Calculated properties

Cu2Sb2Th in P-3m1, No. 164 / r²SCAN / cell volume (Z = 1) 117.8 Å³
Co4Pd3 in Immm, No. 71 / MACE-MPA-0 (machine-learned potential) / unit cell volume (14 atoms) 182.2 Å³ / volume per atom 13.01 Å³
Y3ONS2 in C2/m / r²SCAN / cell volume 543.5 Å³ / number of atoms in the cell 28
MgSn3 in P6_3/mmc, No. 194 / r²SCAN+SOC / volume of the unit cell (Z = 2) 203.4 Å³ / volume per atom 25.43 Å³
Ba2O8SiTi2 in Pc, No. 7 / r²SCAN / unit-cell volume 407.4 Å³ / number of atoms in the cell 26
Au4TiZn3 in P4/mmm, No. 123 / GGA-PBEsol / unit cell volume (Z = 1) 125.4 Å³ / volume per atom 15.67 Å³
Nb2RuZr2 in R3m, No. 160 / GGA-PBEsol / volume of the conventional unit cell (hexagonal axes, 15 atoms) 267.7 Å³
Ag3Cu2PdSn2 in R3m, No. 160 / MACE-MPA-0 (machine-learned potential) / unit cell volume (hexagonal axes, 24 atoms) 415.7 Å³ / volume per atom 17.32 Å³
AlTi in C2/m, No. 12 / EAM (force field) (remark: doubtful: it relaxed to a cell whose proportions differ from the given one's by over 8%) / unit cell volume 140.9 Å³ / number of formula units Z 4 / volume per atom 17.61 Å³
CaCl2F8 in C2/c, No. 15 / r²SCAN / conventional cell volume 660.9 Å³ / number of atoms in the cell 44
Te2Zr in P-3m1, No. 164 / r²SCAN+rVV10 / unit cell volume 93.12 Å³ / number of formula units Z 1 / volume per atom 31.04 Å³
Ga5Ti2Zn in Cmmm, No. 65 / GGA-PBEsol / unit cell volume 242.6 Å³ / number of formula units Z 2 / volume per atom 15.17 Å³
Cl2SiSr3 in Immm, No. 71 / PET-MAD-S 1.6 (machine-learned potential) / unit-cell volume (Z = 2) 377.2 Å³ / volume per atom 31.43 Å³
GeReSr in P4/nmm, No. 129 / GAM / unit cell volume (Z = 2) 148.7 Å³ / volume per atom 24.78 Å³
In5IrPu in P4/mmm, No. 123 / r²SCAN / cell volume 162.5 Å³ / number of formula units Z 1
Ge2LaPtSn in I4mm, No. 107 / LDA / cell volume V 211.3 Å³ / number of atoms in the cell 10